Calculated properties

Q: What does r2SCAN give for RhVGe (space group P4/nmm)?
A: The 450 nm reflectance is 53 %, the 550 nm reflectance is 56 %, the 633 nm reflectance is 61 % and the 650 nm reflectance is 60 %.

Task: estimate the r2SCAN result for InAu10Ca (space group Pmmm).
Answer: 450 nm reflectance 53 %, 550 nm reflectance 56 %, 633 nm reflectance 65 % and 650 nm reflectance 66 %

Task: estimate the r2SCAN result for Cu4YLa (space group Immm).
Answer: 450 nm reflectance 42 %, 550 nm reflectance 64 %, 633 nm reflectance 76 % and 650 nm reflectance 77 %

Task: estimate the r2SCAN result for Pd7P2Te (space group I4/mmm).
Answer: 450 nm reflectance 45 %, 550 nm reflectance 46 %, 633 nm reflectance 50 % and 650 nm reflectance 52 %

Q: What does r²SCAN+rVV10 give for La3Bi2Sb (space group Immm)?
A: The 450 nm reflectance is 39 %, the 550 nm reflectance is 38 %, the 633 nm reflectance is 36 % and the 650 nm reflectance is 36 %.

Q: What does r2SCAN give for SrCaCu (space group C2/m)?
A: The 450 nm reflectance is 52 %, the 550 nm reflectance is 65 %, the 633 nm reflectance is 71 % and the 650 nm reflectance is 73 %.

Task: estimate the r2SCAN result for Pd9Ta2Hf (space group I4/mmm).
Answer: 450 nm reflectance 55 %, 550 nm reflectance 51 %, 633 nm reflectance 51 % and 650 nm reflectance 50 %

Q: What does r2SCAN give for In4Sr3Ba2 (space group P-3m1)?
A: The 450 nm reflectance is 50 %, the 550 nm reflectance is 57 %, the 633 nm reflectance is 58 % and the 650 nm reflectance is 58 %.

Task: estimate the r2SCAN result for Mg3Ir2PdIn3 (space group P-62m).
Answer: 450 nm reflectance 48 %, 550 nm reflectance 53 %, 633 nm reflectance 63 % and 650 nm reflectance 65 %

Q: What does r2SCAN give for Au3MgCa3 (space group Cmcm)?
A: The 450 nm reflectance is 66 %, the 550 nm reflectance is 65 %, the 633 nm reflectance is 69 % and the 650 nm reflectance is 70 %.

Task: estimate the r2SCAN result for Sn2Mg4La (space group P4_2/mnm).
Answer: 450 nm reflectance 56 %, 550 nm reflectance 55 %, 633 nm reflectance 58 % and 650 nm reflectance 58 %

Q: What does r2SCAN give for Cu4Sr2As3P (space group P-4m2)?
A: The 450 nm reflectance is 37 %, the 550 nm reflectance is 26 %, the 633 nm reflectance is 35 % and the 650 nm reflectance is 37 %.

Task: estimate the r2SCAN result for Bi4Pd2Ir (space group C2/m).
Answer: 450 nm reflectance 56 %, 550 nm reflectance 61 %, 633 nm reflectance 64 % and 650 nm reflectance 64 %

Q: What does r²SCAN+rVV10 give for La6AsTe3S2 (space group C2/m)?
A: The 450 nm reflectance is 22 %, the 550 nm reflectance is 17 %, the 633 nm reflectance is 13 % and the 650 nm reflectance is 15 %.

Q: What does r²SCAN+rVV10 give for BiY2Se (space group R-3m)?
A: The 450 nm reflectance is 38 %, the 550 nm reflectance is 30 %, the 633 nm reflectance is 29 % and the 650 nm reflectance is 30 %.

Task: estimate the r2SCAN result for Al2Ga5Mg2 (space group P-1).
Answer: 450 nm reflectance 80 %, 550 nm reflectance 76 %, 633 nm reflectance 79 % and 650 nm reflectance 79 %

Q: What does r2SCAN give for SnInPt2 (space group Pmmn)?
A: The 450 nm reflectance is 48 %, the 550 nm reflectance is 58 %, the 633 nm reflectance is 63 % and the 650 nm reflectance is 62 %.

Task: estimate the r²SCAN+rVV10 result for BiAg2SbTe4 (space group I-4m2).
Answer: 450 nm reflectance 70 %, 550 nm reflectance 65 %, 633 nm reflectance 66 % and 650 nm reflectance 67 %

Task: estimate the r2SCAN result for La6N5S (space group C2/m).
Answer: 450 nm reflectance 22 %, 550 nm reflectance 22 %, 633 nm reflectance 22 % and 650 nm reflectance 21 %

Task: estimate the r2SCAN result for BiTiHfP (space group P-3m1).
Answer: 450 nm reflectance 47 %, 550 nm reflectance 46 %, 633 nm reflectance 49 % and 650 nm reflectance 50 %

Task: estimate the r2SCAN result for GaCo4 (space group I4/m).
Answer: 450 nm reflectance 56 %, 550 nm reflectance 60 %, 633 nm reflectance 64 % and 650 nm reflectance 65 %

Q: What does r2SCAN give for CdPd2Zr (space group Fm-3m)?
A: The 450 nm reflectance is 39 %, the 550 nm reflectance is 39 %, the 633 nm reflectance is 34 % and the 650 nm reflectance is 33 %.

Task: estimate the r2SCAN result for FeNi2S4 (space group Fd-3m).
Answer: 450 nm reflectance 46 %, 550 nm reflectance 52 %, 633 nm reflectance 47 % and 650 nm reflectance 47 %

Q: What does r2SCAN give for PtB (space group P-1)?
A: The 450 nm reflectance is 43 %, the 550 nm reflectance is 45 %, the 633 nm reflectance is 45 % and the 650 nm reflectance is 44 %.